Calculations on CrMn2Co [No. 225] with DFT-LDA (remark: doubtful) yield a volume of the unit cell (Z = 4) of 170.3 Å³.